Calculations on zincblende BeSe (F-43m) (-1.5% biaxial strain in the (001) plane) with GFN1-xTB (tight binding) yield an atomic volume of 16.7 Å³/atom.